cesium rubidium palladium telluride (CsRbPd2Te4) (R-3m) was studied in r2SCAN+rVV10, where its formation energy from the elements equals -0.5 eV atom⁻¹. TiWC (R3m) was studied in DFT-PBEsol, where its D(E) averaged from about 0.2 eV below to about 0.2 eV above E_F equals 0.686 states/eV per atom and its mean carrier speed at the Fermi energy equals 2.689 10⁵ m/s.